Computed values

Crystal  Symmetry  Method  Result
tetragonal Y4Ga2Te  I-42d  r²SCAN  minimum yttrium–gallium bond distance d_min 2.89 angstrom; minimum yttrium–tellurium bond distance d_min 3.06 angstrom
monoclinic Tl4GeS4  Cc  r2SCAN+rVV10  minimum germanium–sulfur bond distance d_min 2.21 angstrom; minimum thallium–sulfur bond distance d_min 2.93 angstrom
Na3Zn2RuO6  C2/m  r²SCAN  minimum ruthenium–oxygen bond distance d_min 1.97 angstrom; minimum zinc–oxygen bond distance d_min 2.13 angstrom; minimum sodium–oxygen bond distance d_min 2.31 angstrom
monoclinic RbSrPSe4  P2_1/m  r2SCAN+rVV10  minimum phosphorus–selenium bond distance d_min 2.20 angstrom; minimum strontium–selenium bond distance d_min 3.11 angstrom; minimum rubidium–selenium bond distance d_min 3.50 angstrom
KAgNpS3  Cmcm  r²SCAN  minimum silver–sulfur bond distance d_min 2.46 angstrom; minimum neptunium–sulfur bond distance d_min 2.74 angstrom; minimum potassium–sulfur bond distance d_min 3.22 angstrom
Ca2PF  Pmmn  r²SCAN  minimum calcium–fluorine bond distance d_min 2.31 angstrom; minimum calcium–phosphorus bond distance d_min 2.88 angstrom
orthorhombic Y5Cr2C7  Cmmm  r²SCAN  shortest C–C distance 1.35 angstrom; minimum chromium–carbon bond distance d_min 2.04 angstrom; minimum yttrium–carbon bond distance d_min 2.31 angstrom
tetragonal Sc2Ni2Au  P4/mbm  r²SCAN  shortest Ni–Ni distance 2.41 angstrom; minimum scandium–nickel bond distance d_min 2.59 angstrom; minimum nickel–gold bond distance d_min 2.74 angstrom
monoclinic ZnNi2O4  Cm  r2SCAN+U  minimum nickel–oxygen bond distance d_min 1.87 angstrom; minimum zinc–oxygen bond distance d_min 1.93 angstrom
rhombohedral V2WMo2  R-3m  r²SCAN  minimum vanadium–molybdenum bond distance d_min 2.66 angstrom; minimum vanadium–tungsten bond distance d_min 2.66 angstrom
monoclinic La6Pt5Au  C2/m  r²SCAN  minimum lanthanum–platinum bond distance d_min 2.93 angstrom; minimum lanthanum–gold bond distance d_min 3.11 angstrom
monoclinic Na5Ti2S6  C2/c  r²SCAN  minimum titanium–sulfur bond distance d_min 2.25 angstrom; minimum sodium–sulfur bond distance d_min 2.76 angstrom
tetragonal Ti4Pd  I4/mmm  r²SCAN  minimum titanium–palladium bond distance d_min 2.75 angstrom; shortest Ti–Ti distance 2.79 angstrom
hexagonal Sc6NiSi2  P-62m  r²SCAN  minimum scandium–nickel bond distance d_min 2.64 angstrom; minimum scandium–silicon bond distance d_min 2.83 angstrom
wolframite-type nickel(II) molybdate  -  r2SCAN+U  minimum molybdenum–oxygen bond distance d_min 1.79 angstrom; minimum nickel–oxygen bond distance d_min 2.04 angstrom
orthorhombic Cs2RbHgF5  Immm  r²SCAN  minimum mercury–fluorine bond distance d_min 2.26 angstrom; minimum cesium–fluorine bond distance d_min 2.90 angstrom; minimum rubidium–fluorine bond distance d_min 3.25 angstrom